Calculated properties

When orthorhombic ZrPtGe (100) grown on tetragonal Ga$_{2}$AsP (001) [zincblende (100)] is calculated with r2SCAN+rVV10 (remark: this method failed a lab check: work of separation), the work of separation is 3.42 J/m².
We ran r2SCAN+U on WP3O9 (Cc) and found that its energy above hull is 0.0 meV/atom and its density is 4.02 g/cm³.
We ran r2SCAN meta-GGA on WAlB (Cmcm) and found that its bulk modulus is 245 GPa.
We ran r2SCAN+rVV10 on Hg3BeTe4 (I-42m) and found that its shear modulus is 17.8 GPa, its Young's modulus is 47.4 GPa, its Poisson ratio is 0.33, its density is 7.50 g/cm³, its hydrostatic bulk modulus is 47.2 GPa and its universal anisotropy index is 0.82.
When Ag2 Th1 (P6/mmm) is calculated with r2SCAN meta-GGA, the interband ε2 (3 eV) is 9.5 and the interband ε2 (5 eV) is 6.4.
We ran optB88-vdW on I4 In2 Se1 (I4/mmm) and found that its lowest optical phonon at the zone centre (negative if imaginary) is 15.65 cm⁻¹.
We ran r2SCAN meta-GGA on Ag1 Al2 Cu1 S4 (I$\bar{4}$2m) (absolute temperature 600 K) and found that its cubic forces at classical thermal displacements percent of harmonic is 29, its four phonon percent of heat carrying phonons scattering is 30 and its tunnelling percent of conductivity is 14.
We ran HSE06 hybrid DFT on Hf1 Mo1 Ni1 Zr1 (P4mm) and found that its volume is 17 Å³/atom.